Calculated properties

With r2SCAN+SOC, we obtain for Ca4Zn (I4/m) a density of states within about 0.2 eV of the Fermi energy of 0.869 states/eV per atom. Calculations on half-Heusler TaCoSn (F-43m) with r²SCAN yield a F_vib including zero-point energy at 50 K of 34 meV per atom, a F_vib including zero-point energy at 100 K of 31 meV per atom, a F_vib including zero-point energy at 200 K of 15 meV per atom, a F_vib including zero-point energy at 298 K of -12 meV per atom, a F_vib including zero-point energy at 600 K of -137 meV per atom and a F_vib including zero-point energy at 1000 K of -362 meV per atom. With r2SCAN with spin–orbit coupling, we obtain for p-type carriers in La3BiO7 (Cmcm) a Seebeck coefficient (1e+18 cm⁻³ doping, 600 K) of 713 μV K⁻¹, a Seebeck coefficient (1e+19 cm⁻³ doping, 600 K) of 515 μV K⁻¹, a Seebeck coefficient (1e+20 cm⁻³ doping, 600 K) of 319 μV K⁻¹ and a Seebeck coefficient (1e+21 cm⁻³ doping, 600 K) of 140 μV K⁻¹. With r²SCAN, we obtain for the (-241) surface of Al2V2O7 (P-1) a surface energy per unit area of 0.97 J/m2. Calculations on GaAl4N5 (Imm2) (-0.5% [100] uniaxial strain) with SG4 yield a volume per atom of 10.6 A^3/atom. Calculations on tetragonal K2HgO2(101) with a X1-La2SiO5(10-1) overlayer, coincidence cell 2 with r2SCAN+rVV10 with HSE06 band edges yield an E_v(film) - E_v(substrate) of -0.658 eV and an E_c(film) - E_c(substrate) of 2.30 eV. With r²SCAN, we obtain for Mg2Hf3Pt3 (P63/mcm) a first-neighbor distance r(Mg–Mg) of 2.68 Å and a minimum Hf–Pt interatomic distance of 2.73 Å. With r²SCAN, we obtain for In2F3 (P-1) an n-type DOS effective mass of 0.36 m0, an effective DOS N_c (T = 300 K) of 5.4e+18 cm^-3, an energy difference between the first and second conduction bands of 3.31 eV, a hole effective mass m_p* of 0.76 m0, a density of states effective mass of holes of 2.0 m0 and a VB effective density of states at 300 K of 7.2e+19 cm^-3. With r²SCAN, we obtain for In2Mo6Se7 (R3) an E_form of -0.51 eV/atom. Calculations on the Cl(O) defect in powellite (CaMoO4) with r2SCAN with HSE06 band edges (remark: further charges may be stable) yield a number of unpaired electrons (q = +1) of 0.00 and a number of unpaired electrons (q = 0) of 1. Calculations on SmNiB4 (I4/mmm) with r²SCAN yield a real part of the dielectric function at 633 nm of 1.5 and a dielectric loss factor ε″ at 633 nm wavelength of 16. Calculations on Ca on Ga's site next to a vacancy of Ga in wurtzite GaN (P63mc) with HSE06 (remark: Ca_Ga–v_Ga can rearrange into a lower defect) yield an E_bind ((Ca(Ga)-V(Ga))′′′ formed from Ca(Ga)′ + V(Ga)′′, > 0 is attractive) of -0.38 eV. With r2SCAN+rVV10, we obtain for KRhRuCl6 (P312) a minimum Rh–Cl interatomic distance of 2.36 Å, a minimum Ru–Cl interatomic distance of 2.38 Å and a minimum K–Cl interatomic distance of 3.07 Å. With r2SCAN+U, we obtain for LiCuPu2O8 (Cmmm) an E_form of -2.10 eV/atom. Calculations on the (111) surface of La3SbSe6 (Cmc21) (ending in Sb over 2 Se, from the bulk band edges) with r2SCAN+rVV10 yield a surface IP of 5.21 eV. Calculations on Y6Pd3In22Sn2 (P2) (large pair separation) with PBEsol yield a density of states within about 0.4 eV of the Fermi energy of 0.401 states/eV per atom and an E(pair) − E(isolated defects) of 0.257 eV.